Calculated properties

Task: estimate the SCAN+rVV10 result for Sr3CaO4 in #221.
Answer: unit cell volume (8 atoms) 130.8 Å³

Task: estimate the MACE-MPA-0 (machine-learned potential) result for Mn2NiO3 in #164.
Answer: cell volume (6 atoms) 65.98 Å³ and volume per atom 11.00 Å³

Task: estimate the r2SCAN+U+rVV10 result for Bi2CuCoO6 in #14.
Answer: unit cell volume 229.4 Å³, number of formula units Z 2 and volume per atom 11.47 Å³

Task: estimate the PBEsol result for AuSn4InSb4 in #3.
Answer: cell volume V (10 atoms) 264.4 Å³

Q: What does PBEsol give for TaVSe5 in #107?
A: The unit cell volume (Z = 2) is 506.6 Å³.

Q: What does r2SCAN give for Cu5InSi in #123?
A: The cell volume (Z = 1) is 96.32 Å³ and the volume per atom is 13.76 Å³.

Q: What does vdW-DF-C09 give for In2O in #224?
A: The unit cell volume (6 atoms) is 133.3 Å³.

Task: estimate the PBEsol result for zircon-type TmVO4.
Answer: unit cell volume 308.3 Å³ and number of formula units Z 4